LaAgZn3 intermetallic (space group P63/mmc) by r2SCAN → volume-normalised absorption cross-section of a small spherical particle in water over 400–700 nm 22 μm²/μm³, volume-normalised absorption cross-section of a small spherical particle in water over 700–1350 nm 4.3 μm²/μm³